Computed values

TaTi$_2$C$_3$ in P$\bar{3}$m1, $\mathrm{N_{C}}$ (next to 3 Ta and 3 Ti), 1 out of 12 / optPBE-vdW (remark: doubtful: it includes the strain energy of another functional's geometry) / substitutional energy: -1.4 eV
TiWMoSe$_6$ in P3m1 / GFN1-xTB (tight binding) (remark: doubtful: it relaxed to a cell whose proportions differ from the given one's by over 8%; without LO-TO splitting) / highest phonon wavenumber at q = 0 (without LO–TO splitting): 293 cm⁻¹
AgCrSnCl6 in P312 / r2SCAN+U+rVV10 / distance to the convex hull: 65 meV/atom / ρ$_{calc}$: 3.69 g cm⁻³ / spin-orbit-corrected formation energy per atom: -1.083 eV atom⁻¹
Sb$_2$TeSe$_2$ in R3m / r2SCAN+rVV10 / ΔH$_f$: -0.2 eV atom⁻¹
strontium lanthanum aluminate (SrLaAlO$_4$) in I4mm, free holes / HSE06+SOC / highest power factor normalised by the relaxation time at 300 K: 27 ×10¹⁰ W/(m K² s) / highest power factor normalised by the relaxation time at 600 K: 51 ×10¹⁰ W/(m K² s) / highest power factor normalised by the relaxation time at 900 K: 63 ×10¹⁰ W/(m K² s)
Tl2NiAsF6 in P-1 / r2SCAN+U / V/N: 16 Å³ per atom
Gd3WO6(BO3) in P63 / r2SCAN shifted to the HSE06 gap / refractive index in the long-wavelength limit: 2.04 / ion-clamped dielectric constant: 4.18 / index of refraction at 589 nm: 2.09 / static electronic birefringence: 0.036 / birefringence Δn at 589 nm: 0.041 / Abbe's number: 36
ScPd$_3$Ga$_2$ in P6$_3$/mmc / r2SCAN / interband part of Im ε(ω) at a photon energy of 3 eV: 14 / interband part of Im ε(ω) at a photon energy of 5 eV: 6.1